{"compound": "rhombohedral GeSb2Te4(0001) with a monoclinic Ta2Te3(20-1) overlayer", "method": "r2SCAN+rVV10", "remark": "this method failed a lab check: work of separation", "work of interfacial separation [J m⁻²]": 0.25}
{"compound": "tetragonal Sc5Si2Te", "space_group": "I4/mcm, No. 140", "method": "r²SCAN", "number of electrons per f.u. not assigned to any atom": 0.16}
{"compound": "Hf2V2Zn3", "space_group": "P6/mmm", "method": "r²SCAN", "crystallographic density D_x [g/cm³]": 9.80, "cohesion energy [eV per atom]": 3.99, "electronic DOS g(E_F) [per eV per atom]": 0.558}
{"compound": "tetragonal Ag6GeO4(SO4)", "space_group": "I41/amd, No. 141", "system": "(001) facet, terminated by 2 O, with 2 O and Ag beneath and, on the other side, terminated by 4 Ag, with 2 O beneath", "method": "r²SCAN", "mean E_surf [J m⁻²]": 0.87, "mean tensile surface stress averaged over in-plane directions [N/m]": 0.1}